DFT results

formula, symmetry, method, conventional cell volume (Z = 2) [Å³]
Au2AgSn6, C2/m, DFT-PBEsol, 421.9